Computed values

Formula	Symmetry	Method	Unit cell volume [Å³]	Number of atoms in the cell
CoFe2Ni	P-6m2, hexagonal	RPBE	46.59	4